First-principles data

When Cs3Fe2S4 (Pnma) is calculated with DFT-r2SCAN, the mean spins with what they induce (Fe) is 4.23 μB.

We ran r2SCAN+U on SrFeF4 (I4/mcm) and found that its mean spins with what they induce (Fe) is 4 μB.

When KAgAlF6 (C2) is calculated with DFT-r2SCAN, the mean spins with what they induce (Ag) is 1 μB.

When CrAsTe (P213) is calculated with DFT-r2SCAN, the mean spins with what they induce (Cr) is 3 μB.

When Ti2CuAl (P4/mmm) is calculated with DFT-r2SCAN (remark: With all its spins parallel, the crystal lies 3.8 meV per spin above this order in r2SCAN, which is far more than in the model. So its spins don't follow the model, and none of these values can be relied on), the mean spins with what they induce (Ti) is 0.74 μB.

We ran r2SCAN+U+rVV10 on CsKCo2Br8 (P-1) and found that its mean spins with what they induce (Co) is 4 μB.

We ran DFT-r2SCAN on Ti3SnH (Pm-3m) and found that its mean spins with what they induce (Ti) is 0.46 μB.

We ran r2SCAN+U on LiMnFeF6 (P321) and found that its mean spins with what they induce (Mn) is 5 μB and its mean spins with what they induce (Fe) is 5 μB.

When Sc2MnSi3 (P63/mmc) is calculated with DFT-r2SCAN, the mean spins with what they induce (Mn) is 3.3 μB.

We ran r2SCAN+U+rVV10 on Li4VBr6F (Cm) and found that its mean spins with what they induce (V) is 2 μB.

We ran DFT-r2SCAN on BaNdFe2O5 (P4/mmm) and found that its mean spins with what they induce (Fe) is 4.27 μB.

When IrPd2Pt (P4mm) is calculated with DFT-r2SCAN, the mean spins with what they induce (Ir) is 0.90 μB.

When Sc2FePt3Si4 (P-4m2) is calculated with DFT-r2SCAN, the mean spins with what they induce (Fe) is 2.13 μB.

When BaLa2MnSe5 (I4/mcm) is calculated with r2SCAN+rVV10, the mean spins with what they induce (Mn) is 5 μB.

When GdMoO4 (I41/amd) is calculated with r2SCAN+U, the mean spins with what they induce (Gd) is 7 μB and the mean spins with what they induce (Mo) is 1 μB.

We ran r2SCAN+U+rVV10 on CrHI4 (C2/c) and found that its mean spins with what they induce (Cr) is 3 μB.